Simulation summary

We ran PET-OMat-S (machine-learned potential) on NiCo2Cu in Pmm2 and found that its unit cell volume (4 atoms) is 44.27 Å³ and its volume per atom is 11.07 Å³.
When rock-salt AgCl in Fm-3m is calculated with SevenNet-l3i5 (machine-learned potential), the unit cell volume is 178.0 Å³ and the number of atoms in the cell is 8.
When Mg5SrSi2 in Immm is calculated with DFT (r2SCAN), the cell volume V is 366.4 Å³, the number of formula units Z is 2 and the volume per atom is 22.90 Å³.
When ScCu3In2O6 in C2/m is calculated with DFT-PBEsol, the conventional cell volume (Z = 2) is 319.6 Å³ and the volume per atom is 13.32 Å³.
We ran PET-OMat-S (machine-learned potential) on β-PbLi and found that its volume of the conventional unit cell is 45.37 Å³ and its number of formula units Z is 1.
When CdMg4Sb10 in I4_1 is calculated with r²SCAN+rVV10, the cell volume (60 atoms) is 1848 Å³.
When Mn2RaAs2 in I4/mmm is calculated with DFT (r2SCAN), the unit cell volume (Z = 2) is 243.6 Å³ and the volume per atom is 24.36 Å³.
We ran DFT-PBE on TiSiO4 in I41md and found that its cell volume V is 224.4 Å³ and its number of atoms in the cell is 24.
We ran hybrid DFT (HSE06) on SrHfP2 in R-3m and found that its cell volume (hexagonal axes, Z = 3) is 272.1 Å³.
We ran r²SCAN+rVV10 on KAsTeO6 in Imma and found that its cell volume is 461.2 Å³ and its number of formula units Z is 4.
When WIn2Br6 in Fm-3m is calculated with hybrid DFT (HSE06), the unit cell volume (36 atoms) is 1120 Å³.
We ran DFT-PBEsol on Al5Ni in C2/m and found that its conventional cell volume (Z = 2) is 175.3 Å³.